Simulation summary

compound  space group  functional  volume of the conventional unit cell [Å³]  number of formula units Z
tetragonal Ga2InOs  #113  r²SCAN+rVV10  308.2  4